Computed values

* Gd3Pt2Si4 in C2/m: DFT-r2SCAN cell volume 362.3 Å³, number of formula units Z 2, volume per atom 20.13 Å³
* HfZrMoGe2 in Cmmm: PET-OMat-S (machine-learned potential) cell volume 356.0 Å³, number of formula units Z 4, volume per atom 17.80 Å³
* anti-Ruddlesden–Popper Ca4Bi2O: DFT-HSE06 cell volume 372.3 Å³, number of formula units Z 2
* Ga4AlBN4Sb2 in Cm: DFT-r2SCAN cell volume (24 atoms) 350.7 Å³
* InBNP in P-6m2: optB86b-vdW cell volume 68.99 Å³, number of formula units Z 1
* WAs in Pnma: TPSS cell volume (8 atoms) 129.7 Å³
* HP3-SiS2: DFT-r2SCAN cell volume 267.2 Å³, number of formula units Z 4
* Ca2Ti2O5 in Pmmm: DFT-PBEsol (remark: doubtful: it relaxed to a cell whose proportions differ from the given one's by over 8%) cell volume 112.0 Å³, number of atoms in the cell 9